Compound & Space group & Functional & Remark & Undoped Seebeck coefficient (a, 900 K) [μV/K] & Undoped Seebeck coefficient (b, 600 K) [μV/K] & Undoped Seebeck coefficient (b, 900 K) [μV/K] & Undoped Seebeck coefficient (c, 600 K) [μV/K] & Undoped Seebeck coefficient (c, 900 K) [μV/K] \\
\hline
CuYBaTeSe$_2$ & Cmcm & r2SCAN + spin-orbit coupling & The undoped crystal's own electrons and holes change the coefficient by 10 μV/K or more up to 10¹⁸ per cm³ at 900 K, and the second set's often at heavier doping and lower temperature too. Those values hang on the gap, and on giving electrons and holes the same relaxation time. r2SCAN usually makes a gap too narrow. HSE06 gives these bands a gap of 1.32 eV & -63 & -532 & -456 & 192 & 122 \\